We ran r2SCAN on MgH$_{2}$F$_{6}$ in C2/c and found that its formation energy from the elements is -2.00 eV/atom.
We ran r2SCAN on HfTi2Ga2 in P4/mbm and found that its largest spin magnetic moment in an atom-centered sphere is 0.70 μ_B.
We ran r2SCAN on SrZn(CO3)2 in R-3 and found that its elastic stiffness C15 is -15.6 GPa.
When Bi$_{6}$ThCe$_{2}$Ba$_{3}$ in C2/m is calculated with r2SCAN+rVV10, the unsigned on-site spin magnetic moment (Ce, w/ SOC) is 0.83 μ_B.
When a fluorine substitutional on sulfur in Zn$_{2}$SeS in P$\bar{4}$m2 (growth conditions giving the lowest defect formation energy) is calculated with r2SCAN with HSE06 band edges, the formation energy ΔE$_{f}$ with the Fermi level at the center of the bandgap is 1.03 eV.
We ran r2SCAN on MnMo$_{2}$B$_{2}$ in P4/mbm and found that its ρ × λ (worst axis) is 19.5 ×10⁻¹⁶ Ω m².
We ran r2SCAN on ZnAg$_{2}$Ca in Pnma and found that its L* value is 88, its a* is -1, its yellowness (b*) is 6 and its CIELAB chroma is 6.
When BiLi$_{2}$NaI$_{6}$ in R3 is calculated with HSE06+BSE, the lowest direct exciton binding energy is 0.689 eV, the energy of the lowest optically active exciton is 2.812 eV and the refractive index at λ = 589 nm from the Bethe–Salpeter equation is 2.594.